When hexagonal BaGa2SnO6 (barium gallium tin oxide) in P6_3/m, hexagonal is calculated with HSE06, the net spin moment is 0.00 Bohr magnetons per atom.

When tetragonal ZrRu5Ga4 intermetallic in P4/mmm, tetragonal is calculated with r2SCAN, the net spin moment is 0.08 Bohr magnetons per atom.

We ran r2SCAN on monoclinic K3Cu2Cl9 (potassium copper chloride) in C2/c, monoclinic and found that its net spin moment is 0.00 Bohr magnetons per atom.

When tetragonal Ba2VO4 (barium vanadium oxide) in I4/mmm, tetragonal is calculated with optB88-vdW, the net spin moment is 0.12 Bohr magnetons per atom.

When monoclinic Fe2Pt2PdNi intermetallic in Cm, monoclinic is calculated with r2SCAN, the net spin moment is 1.45 Bohr magnetons per atom.

When orthorhombic NaCu2Ta4O12 (sodium copper tantalum oxide) in Immm, orthorhombic is calculated with r2SCAN (remark: the magnetic order is undecided), the net spin moment is 0.05 Bohr magnetons per atom.

We ran r2SCAN+rVV10 on orthorhombic Ba2SrGe2Si2Se in Ima2, orthorhombic and found that its net spin moment is 0.00 Bohr magnetons per atom.

When monoclinic Cu3(TeO3)2Cl2 in C2/m, monoclinic is calculated with r2SCAN+U+rVV10, the net spin moment is 0.00 Bohr magnetons per atom.

When monoclinic BiMnO(PO4) in P2_1/c, monoclinic is calculated with r2SCAN+U, the net spin moment is 0.00 Bohr magnetons per atom.

We ran r2SCAN on LiTh2S3 in P-3m1 and found that its net spin moment is 0.00 Bohr magnetons per atom.

When trigonal Sc2C (discandium carbide) in P-3m1, trigonal is calculated with r2SCAN, the net spin moment is 0.00 Bohr magnetons per atom.

When Hg2In2S in R-3m is calculated with r2SCAN, the net spin moment is 0.00 Bohr magnetons per atom.